Simulation summary

We ran r2SCAN on MgAu₂SiSe₄ (I-42m) and found that its volume of the conventional unit cell (Z = 2) is 395.6 Å³ and its volume per atom is 24.72 Å³. We ran r2SCAN on Sr₃O₂ (P-3m1) and found that its volume of the conventional unit cell is 115.2 Å³ and its number of atoms in the cell is 5. We ran r²SCAN+rVV10 on Re₂O₄Cl₅ (P-1) and found that its volume of the conventional unit cell (Z = 2) is 465.7 Å³. We ran r²SCAN+D3(BJ) on ordered Ga₀.₄Al₀.₆As (Cm) and found that its volume of the conventional unit cell (20 atoms) is 450.5 Å³. When Zn₂Ga₃AlO₈ (R-3m) is calculated with SevenNet-l3i5 (machine-learned potential), the volume of the conventional unit cell (hexagonal axes) is 442.6 Å³ and the number of formula units Z is 3. When LiInP (P-3m1) is calculated with B1WC, the volume of the conventional unit cell (6 atoms) is 122.4 Å³. When Au2TiSi (P21/m) is calculated with r2SCAN, the volume of the conventional unit cell is 1171 Å³ and the number of atoms in the cell is 72. When LiCu₃TiS₄ (P-43m) is calculated with PET-MAD-S 1.6 (machine-learned potential), the volume of the conventional unit cell is 164.7 Å³ and the number of formula units Z is 1. We ran r²SCAN+rVV10 on Be3O(P2O7) (R3m) and found that its volume of the conventional unit cell (hexagonal axes, Z = 3) is 467.2 Å³. When NaHgI (P4/nmm) is calculated with r²SCAN+rVV10, the volume of the conventional unit cell (Z = 2) is 188.5 Å³ and the volume per atom is 31.42 Å³. We ran PBE on PtNi₃Ge₄ (Pm) and found that its volume of the conventional unit cell is 116.2 Å³, its number of formula units Z is 1 and its volume per atom is 14.53 Å³. When Nb₂CuSi₂ (Immm) is calculated with r²SCAN+rVV10, the volume of the conventional unit cell is 144.1 Å³, the number of formula units Z is 2 and the volume per atom is 14.41 Å³.